Simulation summary

According to RPBE, Zn on the Al site in cubic NbAl12 (#204) (substitution level 1/24) (remark: doubtful: it includes the strain energy of another functional's geometry) has an energy of substitution of 0.38 eV.

According to SevenNet-l3i5 (machine-learned potential), O on the N site (site 2 of 2) in trigonal TaNbN (#157) (substitution level 1/9) has an energy of substitution of 0.01 eV.

According to LAK, Sb substituting for Te in 2H-MoTe2 (P63/mmc) (1 in 16) (remark: doubtful: it includes the strain energy of another functional's geometry) has an energy of substitution of 1.35 eV.

At the DFT-r2SCAN level, Au on the Mg site in monoclinic MgHfSi2O7 (#5) (substitution level 1/4) (remark: doubtful: it includes the strain energy of another functional's geometry) shows an energy of substitution of 7.51 eV.

According to rev-vdW-DF2, S on the Se site in monoclinic SbSeI (#14) (substitution level 1/12) has an energy of substitution of -0.18 eV.

According to DFT-r2SCAN, Zn substituting for Na in nitratine (NaNO3) (R-3c) (1 in 8) has an energy of substitution of 3.09 eV.

According to DFT (LDA), As on the S site (site 2 of 3) in rhombohedral Sn4S7Se (#160) (substitution level 1/14) has an energy of substitution of 1.99 eV.

At the DFT-PBEsol level, Si on the B site in hexagonal RbMgBO3 (#194) (substitution level 1/6) shows an energy of substitution of 1.58 eV.

According to DFT-PBEsol, Ga on the Sn site in stannite Cu2CdSnSe4 (substitution level 1/4) has an energy of substitution of -0.48 eV.

According to PW91, O on the N site (next to 1 Al and 4 Sc) in trigonal ScAl2N3 (#164) (substitution level 1/18) (remark: doubtful: it includes the strain energy of another functional's geometry) has an energy of substitution of -2.28 eV.

At the MACE-MPA-0 (machine-learned potential) level, Zr on the Bi site in rhombohedral LaBiAl2O6 (#155) (substitution level 1/4) shows an energy of substitution of -3.86 eV.

According to DFT-PBE, Mg substituting for In (12-fold site) in In3Ga2 (I4/mmm) (1 in 15) (remark: doubtful) has an energy of substitution of -0.11 eV.

According to DFT-r2SCAN, Pb on the Al site in MoAlB MAB phase (substitution level 1/10) (remark: doubtful: it includes the strain energy of another functional's geometry) has an energy of substitution of 3.62 eV.

At the DFT-PBEsol level, Ni on the Cu site in rhombohedral InCu3O2 (#166) (substitution level 1/12) shows an energy of substitution of 0.06 eV.

At the vdW-DF-cx level, F on the O site in rutile GeO2 (substitution level 1/16) (remark: doubtful: it includes the strain energy of another functional's geometry) shows an energy of substitution of 0.44 eV.

At the optB88-vdW level, As substituting for Se (site 2 of 4) in NbW3Se8 (P-6m2) (1 in 24) (remark: doubtful: it includes the strain energy of another functional's geometry) shows an energy of substitution of 1.48 eV.

According to DFT-PBEsol, Pb on the Al site in cubic V3Al (#223) (substitution level 1/8) has an energy of substitution of 1.18 eV.

At the PBE+D3(BJ) level, Br substituting for S in TiMoS2Se2 (P-6m2) (1 in 8) shows an energy of substitution of -0.33 eV.

According to PBE+D3(BJ), As on the S site (site 3 of 4) in orthorhombic WMo3S8 (#25) (substitution level 1/16) has an energy of substitution of 2.10 eV.

At the rev-vdW-DF2 level, Fe on the Ta site in hexagonal WTaTe4 (#187) (substitution level 1/4) (remark: doubtful) shows an energy of substitution of 0.58 eV.

At the optB88-vdW level, Cd on the Mg site in cubic CaMg4Y (#216) (substitution level 1/16) (remark: doubtful: it includes the strain energy of another functional's geometry) shows an energy of substitution of -0.58 eV.

According to PET-MAD-S 1.6+D3(BJ) (machine-learned potential), Sb on the W site in hexagonal WMoS4 (#187) (substitution level 1/4) has an energy of substitution of 5.12 eV.

At the DFT-PBE level, Ga on the Si site in orthorhombic Ge3Si (#31) (substitution level 1/8) (remark: doubtful: it includes the strain energy of another functional's geometry) shows an energy of substitution of 0.09 eV.

According to PET-OMat-S (machine-learned potential), Sb substituting for Te in CdHgSTe (R3m) (1 in 7) has an energy of substitution of 1.35 eV.

According to optB88-vdW, Nb on the Zr site in hexagonal ZrN (#194) (substitution level 1/18) (remark: doubtful: it includes the strain energy of another functional's geometry) has an energy of substitution of 1.36 eV.

According to PBE+D3(BJ), Ge substituting for Ga in hexagonal GaTe (P63/mmc) (1 in 16) (remark: doubtful) has an energy of substitution of 1.03 eV.

At the PET-OMat-S (machine-learned potential) level, S on the N site (site 4 of 4) in monoclinic YSc5N6 (#10) (substitution level 1/12) shows an energy of substitution of 0.70 eV.

At the DFT-PBEsol level, K on the Ba site in monoclinic BaSrSi4 (#10) (substitution level 1/4) shows an energy of substitution of 1.39 eV.

At the SevenNet-0 (machine-learned potential) level, Si on the Ga site in trigonal ScInGaN3 (#156) (substitution level 1/4) shows an energy of substitution of -0.28 eV.

At the PET-MAD-S 1.6 (machine-learned potential) level, Si on the As site in cubic Th4AsP3 (#229) (substitution level 1/4) shows an energy of substitution of 1.50 eV.

At the PET-OMat-S+D3(BJ) (machine-learned potential) level, Ag substituting for Na in RbNaH2O2 (Pm) (1 in 6) shows an energy of substitution of 2.01 eV.

According to rev-vdW-DF2, Sb substituting for Se in MoSSe (P-6m2) (under +2% of biaxial strain in the (0001) plane, 1 in 8) has an energy of substitution of 1.94 eV.